Computed values

At the DFT-HSE06 level, SnAlGa4KP6 [P3m1] shows a unit cell volume of 290.6 Å³ and a number of atoms in the cell of 13.

At the DFT-r2SCAN level, SrCa3Bi4 [Pm-3m] shows a volume of the unit cell (8 atoms) of 287.9 Å³.

According to DFT-PBEsol, the Cu-Zn-Al compound Cu<sub>3</sub>ZnAl<sub>2</sub> [Cmmm] has a volume of the unit cell (Z = 2) of 152.0 Å³ and a volume per atom of 12.67 Å³.

According to DFT-PBEsol, nickel monoboride [P6<sub>3</sub>/mmc] has a unit-cell volume (Z = 2) of 33.33 Å³.

At the rVV10 level, nickel disilicide [Fm-3m] shows a volume of the conventional unit cell of 164.6 Å³, a number of formula units Z of 4 and a volume per atom of 13.71 Å³.

At the PBE+D3(BJ) level, cesium rubidium tin bromide (CsRbSnBr<sub>6</sub>) [F-43m] shows a conventional cell volume (Z = 4) of 1255 Å³.

At the r2SCAN+rVV10 level, C<sub>14</sub>H<sub>30</sub>N<sub>4</sub>O<sub>10</sub> [P-1] shows a unit cell volume (58 atoms) of 493.6 Å³.

According to DFT-r2SCAN, Ba<sub>2</sub>SiTeSe<sub>3</sub> [P2<sub>1</sub>/m] has a unit-cell volume (Z = 2) of 454.2 Å³.

At the GAM level, the Zr-W compound Zr<sub>4</sub>W [I4/m] shows a cell volume (Z = 2) of 217.6 Å³.

According to r2SCAN+D4, As<sub>2</sub>TeSe<sub>2</sub> [P1] has a unit cell volume (5 atoms) of 144.7 Å³.

According to PET-OMat-S+D3(BJ) (machine-learned potential), Mg<sub>2</sub>Br<sub>3</sub>I [P3m1] has a volume of the conventional unit cell of 168.7 Å³, a number of formula units Z of 1 and a volume per atom of 28.12 Å³.

According to DFT-r2SCAN, YIn7 [Fm-3m] has a volume of the conventional unit cell of 822.7 Å³ and a number of atoms in the cell of 32.